Crystal & Space group & Method & Remark & Result \\
\hline
Sn5TeS4 & C2/m & HSE06+SOC & - & undoped Seebeck coefficient along the best-conducting direction at 600 K 14 μV/K; undoped Seebeck coefficient along the best-conducting direction at 900 K 18 μV/K; 600 K undoped thermopower along the axis of second-highest σ 26 μV/K; 900 K undoped thermopower along the axis of second-highest σ 33 μV/K \\
Ge3Pt2 & Pnma & r2SCAN+SOC & The undoped crystal's own electrons and holes change the coefficient by 10 μV/K or more up to 10²¹ per cm³ at 300 K, up to 10²¹ at 600 K and up to 10²¹ at 900 K, and the second set's often at heavier doping and lower temperature too. Those values, of which some even have their sign reversed, hang on the overlap, and on giving electrons and holes the same relaxation time & S (undoped, 300 K) -3 μV/K; S (undoped, 600 K) -5 μV/K; S (undoped, 900 K) -5 μV/K \\
Cd2ZnTe3 & Cc & HSE06+SOC & - & S (undoped, 900 K) -520 μV/K \\
SrSn2As2 & R-3m & HSE06+SOC & - & S (undoped, 300 K) -114 μV/K; S (undoped, 600 K) -100 μV/K; S (undoped, 900 K) -80 μV/K \\
ordered Ba0.5Sr1.5Si & Pmc21 & HSE06+SOC & - & S (undoped, 300 K) -159 μV/K; S (undoped, 600 K) -175 μV/K; S (undoped, 900 K) -203 μV/K \\
Ag2BeSe4Sn & I-42m & HSE06+SOC & - & intrinsic Saa(600 K) -383 μV/K; intrinsic Saa(900 K) -272 μV/K; undoped thermopower at 600 K with ∇T along c -218 μV/K; undoped thermopower at 900 K with ∇T along c -135 μV/K \\
delafossite-type CuN2Nb & - & HSE06+SOC & - & S (undoped, 600 K) 63 μV/K; S (undoped, 900 K) -7 μV/K \\
TaN & P-62m & HSE06+SOC & - & intrinsic Saa(300 K) 0 μV/K; intrinsic Saa(600 K) 0 μV/K; intrinsic Saa(900 K) 0 μV/K; undoped thermopower at 300 K with ∇T along c -2 μV/K; undoped thermopower at 600 K with ∇T along c -4 μV/K; undoped thermopower at 900 K with ∇T along c -6 μV/K \\